Task: estimate the PBEsol result for H4CrNBr3 in P63.
Answer: unit-cell volume 295.5 Å³ and number of formula units Z 2

Q: What does r²SCAN give for SiO in R-3?
A: The unit-cell volume (hexagonal axes, Z = 54) is 1605 Å³.